Computed values

Li₃P₇ [No. 161] by DFT (r2SCAN) → volume of the unit cell (hexagonal axes) 1412 Å³, number of formula units Z 6
PdLaAs [No. 194] by DFT (r2SCAN) → volume of the unit cell 134.6 Å³, number of formula units Z 2
La3GeS2 [P-3m1] by DFT (r2SCAN) → volume of the unit cell 165.7 Å³, number of atoms in the cell 6, volume per atom 27.62 Å³
cubic perovskite NbBaO₃ [No. 221] by DFT (PBE) → volume of the unit cell 69.98 Å³, number of atoms in the cell 5, volume per atom 14.00 Å³
Ga₃In₄P₆Sb [No. 160] by r2SCAN+rVV10 → volume of the unit cell (hexagonal axes, Z = 3) 1022 Å³
Zr3PdCu2Al3 [P-62m] by DFT (LDA) → volume of the unit cell 145.1 Å³, number of formula units Z 1
CrB-type VB by vdW-DF3-opt2 → volume of the unit cell 71.72 Å³, number of atoms in the cell 8
Cu₃TaTi₂ [No. 156] by EAM (force field) → volume of the unit cell 90.82 Å³, number of atoms in the cell 6
LuOF [No. 129] by DFT (r2SCAN) → volume of the unit cell (6 atoms) 75.72 Å³, volume per atom 12.62 Å³
CeVB4 [Cmmm] by DFT (r2SCAN) → volume of the unit cell (24 atoms) 251.8 Å³
VAu2 [Cmcm] by r2SCAN+D3 → volume of the unit cell 196.2 Å³, number of formula units Z 4
BiAuPtBaSb [No. 11] by DFT (PBEsol) → volume of the unit cell 256.6 Å³, number of formula units Z 2, volume per atom 25.66 Å³
VTaSe₅ [No. 107] by DFT (PBE) → volume of the unit cell (14 atoms) 525.4 Å³
TbLiSe₂ [No. 166] by DFT (r2SCAN) → volume of the unit cell (hexagonal axes, Z = 3) 280.1 Å³
Hf3N4 [C2/m] by PET-OMAD-S (machine-learned potential) → volume of the unit cell (14 atoms) 180.2 Å³
Au₂VZr₅ [No. 115] by PET-OMat-S (machine-learned potential) (remark: not the ground state) → volume of the unit cell (Z = 1) 161.0 Å³, volume per atom 20.12 Å³
NaInPCl [P-6m2] by DFT (PBE) → volume of the unit cell 123.6 Å³, number of atoms in the cell 4, volume per atom 30.89 Å³
Sc₃S₂ [No. 166] by DFT (r2SCAN) → volume of the unit cell (hexagonal axes) 295.2 Å³, number of formula units Z 3, volume per atom 19.68 Å³
δ-MoN [P63mc] by DFT (r2SCAN) → volume of the unit cell 160.7 Å³, number of atoms in the cell 16
PtNi [No. 221] by DFT (LDA) → volume of the unit cell (Z = 1) 24.86 Å³
ZnSe [Fm-3m] by TM → volume of the unit cell (8 atoms) 146.8 Å³
Bi₂O₃ [No. 164] by DFT (r2SCAN) → volume of the unit cell (Z = 1) 76.80 Å³
Ba2RuTaO6 [P4/mmm] by DFT (LDA) → volume of the unit cell (10 atoms) 127.6 Å³
V2O5 [Fdd2] by DFT (PBEsol) (remark: doubtful) → volume of the unit cell 1173 Å³, number of atoms in the cell 56, volume per atom 20.94 Å³
YbIn3 [Pm-3m] by MS2 → volume of the unit cell (4 atoms) 94.84 Å³
Al₃GaN₄ [No. 12] by DFT (r2SCAN) → volume of the unit cell (16 atoms) 136.3 Å³
BiPt₂KFr₃Sb₃ [No. 31] by r2SCAN+rVV10 → volume of the unit cell 764.4 Å³, number of formula units Z 2, volume per atom 38.22 Å³
HgCoAsBr [No. 156] by DFT (PBE) → volume of the unit cell (4 atoms) 93.77 Å³, volume per atom 23.44 Å³
In₂KRbCl₈ [No. 82] by r2SCAN+rVV10 → volume of the unit cell (24 atoms) 721.9 Å³, volume per atom 30.08 Å³
Y3Au4As4 [Immm] by hybrid DFT (HSE06) → volume of the unit cell 471.4 Å³, number of atoms in the cell 22
Ni₄LiO₅ [No. 87] by DFT (r2SCAN) → volume of the unit cell (Z = 2) 174.2 Å³
CaPb2OsO6 [P21/c] by r2SCAN+rVV10 → volume of the unit cell 274.4 Å³, number of formula units Z 2